Simulation summary

Q: What does DFT (r2SCAN) give for PSY [Pnma]?
A: The volume of the unit cell is 480.5 Å³ and the number of atoms in the cell is 24.

Q: What does SevenNet-l3i5 (machine-learned potential) give for AuBrO2Sr2 [R-3m]?
A: The volume of the unit cell (hexagonal axes, Z = 3) is 426.9 Å³.

Q: What does rVV10 give for PbSe2Zn [R3m]?
A: The volume of the unit cell (hexagonal axes) is 339.2 Å³, the number of atoms in the cell is 12 and the volume per atom is 28.26 Å³.

Task: estimate the DFT-PBEsol result for Cl6CsLi4Rb [C2/m].
Answer: volume of the unit cell (24 atoms) 554.2 Å³ and volume per atom 23.09 Å³

Q: What does DFT (r2SCAN) give for CuGa3Mn4 [I4/mmm]?
A: The volume of the unit cell is 226.9 Å³ and the number of atoms in the cell is 16.

Task: estimate the DFT-PBEsol result for Ga2TeS [Ima2].
Answer: volume of the unit cell 374.5 Å³, number of formula units Z 4 and volume per atom 23.40 Å³

Q: What does hybrid DFT (HSE06) give for O5SbTa [P4/n]?
A: The volume of the unit cell (Z = 2) is 191.8 Å³ and the volume per atom is 13.70 Å³.

Task: estimate the DFT-PBEsol result for Ag3NiO6 [Cmmm].
Answer: volume of the unit cell 244.2 Å³ and number of atoms in the cell 20

Q: What does MACE-MPA-0 (machine-learned potential) give for Ag3AlCo4 [Cm]?
A: The volume of the unit cell is 223.8 Å³ and the number of formula units Z is 2.

Task: estimate the r²SCAN+rVV10 result for RbNa2BP2 [I4/mmm].
Answer: volume of the unit cell (12 atoms) 312.1 Å³

Q: What does DFT-PBEsol give for BiO3Sr [R-3]?
A: The volume of the unit cell (hexagonal axes, 30 atoms) is 467.8 Å³.

Task: estimate the DFT (r2SCAN) result for NaLaTe2 [P-3m1].
Answer: volume of the unit cell (Z = 1) 141.5 Å³

Q: What does DFT (r2SCAN) give for Ca2Ga7Pt [P-4m2]?
A: The volume of the unit cell is 192.3 Å³ and the number of formula units Z is 1.

Task: estimate the r²SCAN+SOC result for Hf2RuZn [P4/mmm].
Answer: volume of the unit cell (Z = 1) 69.10 Å³ and volume per atom 17.27 Å³

Task: estimate the r²SCAN+rVV10 result for AlCu5O3S [P-1].
Answer: volume of the unit cell (Z = 8) 952.8 Å³ and volume per atom 11.91 Å³

Task: estimate the DFT (r2SCAN) result for ordered BeS0.5Se0.5 [I-42d].
Answer: volume of the unit cell (16 atoms) 252.8 Å³ and volume per atom 15.80 Å³